First-principles data

Calculations on Ta5B6 (space group Cmmm) with r2SCAN+SOC yield a density of states within about 0.4 eV of the Fermi level of 0.239 states/eV per atom.